compound, symmetry, method, remark, result
tetragonal PtNiSi2, P4mm, PBEsol, -, conventional cell volume (4 atoms) 51.71 Å³; volume per atom 12.93 Å³
trigonal ZnSnWO6, P-31c, r²SCAN, -, conventional cell volume (Z = 2) 202.3 Å³
Na3Au2Br, P4/mmm, MACE-MPA-0 (machine-learned potential), -, conventional cell volume (Z = 1) 140.5 Å³; volume per atom 23.41 Å³
hexagonal Sc4Pt2Sn, P63/mmc, r²SCAN, -, conventional cell volume 283.5 Å³; number of atoms in the cell 14
rhombohedral InF3 (indium fluoride), R-3c, LDA, doubtful: it relaxed to a cell whose proportions differ from the given one's by over 8%, conventional cell volume (hexagonal axes) 323.3 Å³; number of formula units Z 6
orthorhombic Ba2HfOS3, Immm, PBEsol, -, conventional cell volume 327.5 Å³; number of atoms in the cell 14; volume per atom 23.39 Å³
orthorhombic MgCuGa2, Pnma, r²SCAN, -, conventional cell volume (16 atoms) 259.2 Å³
tetragonal Zn3S2Te, I-4m2, LDA, -, conventional cell volume 252.1 Å³; number of formula units Z 2
orthorhombic BaO4Br2, Ccce, PBEsol, -, conventional cell volume 529.0 Å³; number of formula units Z 4
Ni2SbTe3, C2/m, r²SCAN, -, conventional cell volume 549.8 Å³; number of formula units Z 4
SrV2Al9, P6/mmm, r²SCAN, -, conventional cell volume 205.2 Å³; number of atoms in the cell 12
orthorhombic Ba5GeN2, Pmmn, r²SCAN+rVV10, -, conventional cell volume (16 atoms) 473.3 Å³
hexagonal WMo3S8, P-6m2, PET-OMat-S+D3(BJ) (machine-learned potential), -, conventional cell volume 210.2 Å³; number of formula units Z 1
cubic MnIr3, Pm-3m, rMS-RPBEl, -, conventional cell volume 54.20 Å³; number of formula units Z 1
monoclinic W2SiGeO8, Pm, SevenNet-l3i5+D3(BJ) (machine-learned potential), doubtful: it relaxed to a cell whose proportions differ from the given one's by over 8%, conventional cell volume 124.9 Å³; number of formula units Z 1; volume per atom 10.41 Å³
orthorhombic Fe2AgCo, Cmmm, PBEsol, -, conventional cell volume 202.3 Å³; number of atoms in the cell 16; volume per atom 12.64 Å³
Chevrel-phase NaMo6Se8, -, GFN1-xTB (tight binding), -, "conventional cell volume (hexagonal axes, 45 atoms) 910.2 Å³"
tetragonal YScIn2N4, P4mm, r²SCAN, -, conventional cell volume (Z = 1) 103.1 Å³
orthorhombic BaCaSn, Pnma, MACE-MPA-0 (machine-learned potential), -, conventional cell volume 453.2 Å³; number of formula units Z 4
rhombohedral Sr2Mg17, R-3m, r²SCAN+rVV10, -, "conventional cell volume (hexagonal axes, 57 atoms) 1459 Å³"
monoclinic LiNbO3 (lithium niobate), P21/c, r²SCAN, -, conventional cell volume (Z = 8) 480.0 Å³; volume per atom 12.00 Å³
tetragonal Sr2ZrTiO6, P4mm, PBEsol, -, conventional cell volume 130.7 Å³; number of formula units Z 1
tetragonal ZrTaNi2Ge4, P4mm, PBEsol, -, conventional cell volume (Z = 1) 121.0 Å³; volume per atom 15.13 Å³
L12 Pd3Au, -, LDA, -, conventional cell volume 58.51 Å³; number of formula units Z 1; volume per atom 14.63 Å³
In3ScN4, Pm, r²SCAN, -, conventional cell volume (8 atoms) 122.8 Å³
alpha-Sn, Fd-3m, PBE+D3(BJ), -, conventional cell volume (8 atoms) 284.0 Å³; volume per atom 35.50 Å³
orthorhombic ordered Hf0.5Ti0.5Si2, F222, PBE, -, conventional cell volume (24 atoms) 367.9 Å³; volume per atom 15.33 Å³
rhombohedral ordered Mg0.5Zn0.5O, R-3m, rigid-ion Morse (force field), -, "conventional cell volume (hexagonal axes, 12 atoms) 111.4 Å³"
BaFeZnF6, P312, MACE-MPA-0 (machine-learned potential), -, conventional cell volume 148.3 Å³; number of atoms in the cell 9
PdPt3Ga4, R3, r²SCAN, -, conventional cell volume (hexagonal axes) 356.4 Å³; number of formula units Z 3; volume per atom 14.85 Å³
LuCo3P2, P6/mmm, PET-OMat-S (machine-learned potential), -, conventional cell volume 77.12 Å³; number of formula units Z 1; volume per atom 12.85 Å³
orthorhombic Ca3Pt2Zn, Pnma, r²SCAN, -, conventional cell volume 572.2 Å³; number of formula units Z 4